We ran r2SCAN+rVV10 on K<sub>2</sub>Mn<sub>3</sub>Cd<sub>5</sub>P<sub>6</sub> in R3m and found that its enthalpy of formation is -0.38 eV atom⁻¹. We ran r2SCAN+rVV10 on (HF)<sub>3</sub>(NF<sub>3</sub>) in P1 and found that its enthalpy of formation is -1.21 eV atom⁻¹.